First-principles data

| compound | space group | system | functional | remark | result |
|---|---|---|---|---|---|
| tetragonal AuPd₂Zn₃ | #123 | (001) plane strained biaxially by +1% | HSE06 | - | calculated bandgap 0.00 eV |
| CaO (100) [Fm3̄m] on top of Ba₃SiO₅ (110) [I4/mcm] | - | - | r2SCAN+rVV10 | - | ideal work of separation (W_sep) 0.78 J m-2; shortest distance across the interface 2.31 Å; potential step due to the interface dipole 0.48 eV |
| triclinic Br₃MoN | #2 | - | r2SCAN+rVV10 | - | exfoliation energy per unit area 12.8 meV/Å²; E_exfoliation 48 meV/atom; ionisation energy I of the free-standing layer 7.24 eV; monolayer electron affinity 5.84 eV |
| Cd6S2Se3Te | P3m1 | - | r2SCAN+rVV10 | - | E_f -0.70 eV/atom |
| rhombohedral AuS₂Y | #166 | - | DSH | - | calculated bandgap 3.27 eV |
| triclinic C₁₂H₁₂AgK₅N₂O₂₂S₄ | #2 | - | r2SCAN+rVV10 | - | bulk modulus B 30 GPa |
| monoclinic CuLa₂O₆Pt | #14 | - | r2SCAN | - | site-projected magnetic moment of Cu 0.63 μ_B; site-projected magnetic moment of Pt 0.04 μ_B |
| HP1-SiS2 | P21/c | - | HSE06+BSE | - | ground-state direct-exciton binding energy 0.788 eV; lowest bright exciton energy 3.921 eV; refractive index at 589 nm including excitonic effects 2.260 |
| triclinic AmCo₂O₈Sr₃ | #1 | - | r2SCAN+U | - | magnitude of the spin contribution to the americium magnetic moment in the presence of SOC 4.44 μ_B; total spin magnetic moment with spin-orbit coupling 8.82 μB per formula unit |
| ZnTa2O6 | P42/mnm | (110) surface | band alignment (HSE06, as a correction to r2SCAN) | - | electron barrier height Φe from cubic SiC calculated with HSE06 0.43 eV; Ev(cubic SiC) − Ev at the HSE06 level 1.84 eV; lowest carrier injection barrier from cubic-phase SiC calculated with HSE06 for the lowest-energy facet 0.43 eV |
| monoclinic Ag₂SbSe₄Te | #15 | - | r2SCAN | - | mean Bader effective charge QB of Ag 0.38 e; mean Bader effective charge QB of Sb 0.99 e; mean Bader effective charge QB of Te 0.52 e; mean Bader effective charge QB of Se -0.57 e |
| monoclinic CuSc₅ | #12 | - | r2SCAN | metallic, and in good metals electrons carry most of the heat | K/G 1.70; speed of sound (longitudinal) 5.52 km/s; shear wave velocity 3.17 km/s; mean sound speed 3.52 km/s; T_Debye 372 K; minimal lattice thermal conductivity (k_min) 0.83 W m⁻¹ K⁻¹ |
| BaSi(PO4)2 | C2/m | interstitial H | DD-RSH-CAM | - | (+/−) thermodynamic transition level above the valence band edge 6.37 eV; (+/−) thermodynamic transition level below the conduction band edge 3.54 eV |
| YSc3Al8 | R3m | - | r2SCAN | - | width of the hyperbolic region 0.00 eV; average interband ε₂ between 800 and 2500 nm 28 |
| Be2Sn2As3P | C2 | interstitial H | r2SCAN with HSE06 band edges | - | (+/−) thermodynamic transition level above the valence band edge 0.87 eV; (+/−) thermodynamic transition level below the conduction band edge 0.49 eV |
| tetragonal AlCFeMn₂ | #123 | - | r2SCAN | - | ωp 2.09 eV; RMS Fermi velocity 2.50 ×10⁵ m/s; ρ0 × λ 29.7 ×10⁻¹⁶ Ω m²; minimum plasma frequency 2.07 eV; maximum plasma frequency 2.12 eV; ρλ product along the best axis 27.7 ×10⁻¹⁶ Ω m² |
| monoclinic C₂FeK₂O₆ | #12 | - | r2SCAN+U | - | paramagnetic Curie temperature θp -50 K |
| tetragonal InPd₁₅Y₄ | #123 | - | r2SCAN | - | CIE L* 77; color coordinate a* -1; b* value -6; C*ab 6 |
| rhombohedral CdHfO₃ | #155 | R3 atomic arrangement with 12% mixed pairs | MACE-MPA-0 (machine-learned potential) | - | atomic volume 14.3 Å^3/atom |
| hexagonal S₂SnZn | #186 | - | HISS | - | calculated min. direct gap 2.536 eV |
| orthorhombic ordered Mo₀.₅W₀.₅Co₂Ni | #65 | (010) plane strained biaxially by +2.4% | HSE06 | - | calculated bandgap 0.00 eV |
| CdP₂Sn chalcopyrite | - | - | r2SCAN+rVV10 | - | energy separation ΔE to the next valence band 0.05 eV |
| trigonal CaO₆PtRh | #149 | - | r2SCAN+rVV10 | - | net spin moment 0.33 μB per atom |
| triclinic Bi₄O₁₁Ta₂ | #2 | Se atom occupying an O lattice site (SeO) (site 4 of 11), substituted fraction x = 1/22 | HSE06 | - | calculated maximum gap around the Fermi energy 3.416 eV; calculated gap between the highest occupied and lowest unoccupied levels 3.416 eV |